Within r2SCAN+rVV10, orthorhombic Ga3Br5 (Pmmn) is found to have a cell volume V (16 atoms) of 493.6 Å³.
orthorhombic Ga2In3BAsSb5 (Pmm2) was studied in PBEsol, where its cell volume V (Z = 1) equals 340.7 Å³ and its volume per atom equals 28.39 Å³.
trigonal NiPtS2Br2 (P-3m1) was studied in r2SCAN+rVV10, where its cell volume V equals 375.8 Å³, its number of formula units Z equals 3 and its volume per atom equals 20.88 Å³.
Within r2SCAN, tetragonal LaIrZnSn2 (P4/nmm) is found to have a cell volume V (10 atoms) of 228.3 Å³.
trigonal Pt7Au2 (P-31m) was studied in PBEsol, where its cell volume V (9 atoms) equals 138.8 Å³ and its volume per atom equals 15.42 Å³.
cubic TiCo4Ni (F-43m) was studied in PBEsol, where its cell volume V equals 273.5 Å³ and its number of formula units Z equals 4.
hexagonal ZrAl2 (P6/mmm) was studied in PET-MAD-S 1.6 (machine-learned potential), where its cell volume V equals 53.92 Å³ and its number of formula units Z equals 1.
hexagonal Ta2NbV3N6 (P-6) was studied in PET-MAD-S 1.6 (machine-learned potential), where its cell volume V equals 126.2 Å³, its number of atoms in the cell equals 12 and its volume per atom equals 10.51 Å³.
Within LDA, tetragonal Li2CdSiTe4 (I-42m) is found to have a cell volume V of 460.6 Å³ and a number of formula units Z of 2.
GeBiTe2 (R-3m) was studied in PBEsol, where its cell volume V (hexagonal axes, 12 atoms) equals 340.8 Å³.
Within r2SCAN, orthorhombic Sc3As2 (Pnma) is found to have a cell volume V of 411.4 Å³, a number of formula units Z of 4 and a volume per atom of 20.57 Å³.
orthorhombic AuCdGe8 (Cmmm) was studied in PET-OMAD-S (machine-learned potential), where its cell volume V equals 408.4 Å³ and its number of formula units Z equals 2.
Zn3S2Se (I-4m2) was studied in PBEsol, where its cell volume V (12 atoms) equals 243.0 Å³.
Within r2SCAN, SrIr4B4 (P42/n) is found to have a cell volume V of 234.4 Å³, a number of formula units Z of 2 and a volume per atom of 13.02 Å³.
rhombohedral ordered HgSe0.5Te0.5 (R3m) was studied in PBE, where its cell volume V (hexagonal axes, 12 atoms) equals 406.5 Å³.
Within r2SCAN, orthorhombic BaRu2Ge2 (Fddd) is found to have a cell volume V (Z = 8) of 864.0 Å³.
Within SG4, Co3Si2Ge2 (Cm) is found to have a cell volume V (14 atoms) of 180.4 Å³ and a volume per atom of 12.88 Å³.
AlIn3 (Pm-3m) was studied in PBE, where its cell volume V (4 atoms) equals 99.41 Å³.
Within PBEsol, tetragonal KNi4As3 (P4/mmm) is found to have a cell volume V (Z = 1) of 136.1 Å³.
Within AM05, Pb2NbO2(SeO3)2Cl (P21) is found to have a cell volume V of 479.1 Å³, a number of formula units Z of 2 and a volume per atom of 17.11 Å³.
Within r2SCAN+rVV10, monoclinic SnCl4 (P2_1/c) is found to have a cell volume V of 596.4 Å³, a number of atoms in the cell of 20 and a volume per atom of 29.82 Å³.
tetragonal Ba2GeO4 (I4/mmm) was studied in r2SCAN, where its cell volume V (14 atoms) equals 208.0 Å³ and its volume per atom equals 14.85 Å³.
Hf2ZrCuN (P4/mmm) was studied in LDA, where its cell volume V (Z = 1) equals 79.83 Å³ and its volume per atom equals 15.97 Å³.
monoclinic ordered Hf0.5Ti2.5MoGa2 (C2/m) was studied in PET-OMAD-S (machine-learned potential), where its cell volume V (24 atoms) equals 377.1 Å³.